Calculated properties

Compound  Symmetry  Case  Theory  Calculated electronic band gap [eV]
V<sub>2</sub>ZnC  R3m, No. 160  -  DFT-r2SCAN  0.00
D022 VPd<sub>3</sub>  -  ε<sub>biax</sub> = +2% in the (001) plane, all other strains zero  HISS  0.00